First-principles data

- GaSb3O6 in P21/m: r2SCAN+rVV10 unit cell volume 321.6 Å³, number of formula units Z 2
- rhombohedral CaHfGe2 in R-3m: DFT-r2SCAN unit cell volume (hexagonal axes, 12 atoms) 282.7 Å³, volume per atom 23.56 Å³
- triclinic RbBrCl4 in P-1: r2SCAN+rVV10 conventional cell volume 371.0 Å³, number of atoms in the cell 12
- tetragonal YTiNbIr2 in I-4m2: HSE03 unit cell volume (Z = 2) 196.7 Å³
- monoclinic ordered PtSn0.5Si0.5 in P21/c: DFT-r2SCAN cell volume (16 atoms) 279.7 Å³, volume per atom 17.48 Å³
- tetragonal Ca2NiAsO6 in I4/m: PBE+U unit cell volume 223.2 Å³, number of atoms in the cell 20
- zinc-blende GaN in F-43m: rev-vdW-DF2 unit cell volume (8 atoms) 94.29 Å³
- tetragonal Ru3CoAl4 in I4/mmm: DFT-PBEsol cell volume 204.0 Å³, number of formula units Z 2
- monoclinic SnHf6Ge7 in C2/m: DFT-PBEsol unit cell volume 519.6 Å³, number of formula units Z 2
- trigonal HgBe3S3Se in P3m1: SevenNet-0 (machine-learned potential) unit cell volume (8 atoms) 138.2 Å³, volume per atom 17.27 Å³
- orthorhombic CdZn2S2Se in Imm2: DFT-PBEsol volume of the unit cell (12 atoms) 263.9 Å³
- tetragonal Sb16O23 in P-421m: DFT-r2SCAN conventional cell volume 1441 Å³, number of formula units Z 2
- orthorhombic Y2MoO5 in Pnma: r2SCAN+U conventional cell volume 363.8 Å³, number of formula units Z 4
- monoclinic Nb2Mo4IrRh in Pm: DFT-r2SCAN volume of the unit cell 126.8 Å³, number of formula units Z 1
- monoclinic MgIn2S2Te2 in C2: PET-OMat-S (machine-learned potential) volume of the unit cell 442.1 Å³, number of atoms in the cell 14
- cubic diamond (C): rVV10 volume of the conventional unit cell 46.05 Å³, number of atoms in the cell 8
- monoclinic Ta3VSe10 in Cm: MACE-MPA-0 (machine-learned potential) (remark: doubtful: it relaxed to a cell whose proportions differ from the given one's by over 8%) cell volume (28 atoms) 855.2 Å³
- tetragonal NdCuCoP2 in I-4m2: DFT-PBEsol unit cell volume (Z = 2) 143.9 Å³
- tetragonal BiThTiTaO8 in I-4: DFT-r2SCAN cell volume V 317.0 Å³, number of formula units Z 2
- hexagonal LaCuSn in P63/mmc: PET-OMat-S (machine-learned potential) cell volume 150.3 Å³, number of atoms in the cell 6, volume per atom 25.06 Å³
- orthorhombic RuC in Immm: DFT-HSE06 conventional cell volume 83.40 Å³, number of atoms in the cell 8
- Fe13Ga3 in Amm2: DFT-r2SCAN volume of the conventional unit cell 387.5 Å³, number of formula units Z 2
- monoclinic Zr2FeGe in P21/m: DFT-r2SCAN unit cell volume 142.5 Å³, number of formula units Z 2
- V4Nb3 in R-3m: DFT-PBEsol cell volume (hexagonal axes, Z = 3) 313.9 Å³, volume per atom 14.95 Å³